Task: estimate the r2SCAN meta-GGA result for CdAu3 in Pm-3m.
Answer: r.m.s. velocity on the Fermi surface 13.17 10⁵ m/s, ω_p,a 8.56 eV, b-axis plasma frequency 8.56 eV and Drude plasma frequency for E ∥ c 8.56 eV

Q: What does r2SCAN meta-GGA give for Al2Pd5Y in I4/mmm?
A: The r.m.s. velocity on the Fermi surface is 6.61 10⁵ m/s, the ω_p,a is 4.47 eV, the b-axis plasma frequency is 4.47 eV and the Drude plasma frequency for E ∥ c is 3.18 eV.

Q: What does r2SCAN meta-GGA give for YZr4N5 in I4/m?
A: The r.m.s. velocity on the Fermi surface is 8.75 10⁵ m/s, the ω_p,a is 6.67 eV, the b-axis plasma frequency is 6.67 eV and the Drude plasma frequency for E ∥ c is 7.45 eV.

Q: What does r2SCAN meta-GGA give for InSc2Te in R-3m?
A: The r.m.s. velocity on the Fermi surface is 4.61 10⁵ m/s, the ω_p,a is 3.45 eV, the b-axis plasma frequency is 3.45 eV and the Drude plasma frequency for E ∥ c is 2.58 eV.

Q: What does r2SCAN meta-GGA give for Sr2MgSnO6 in Fm-3m?
A: The r.m.s. velocity on the Fermi surface is 2.54 10⁵ m/s, the ω_p,a is 2.28 eV, the b-axis plasma frequency is 2.28 eV and the Drude plasma frequency for E ∥ c is 2.28 eV.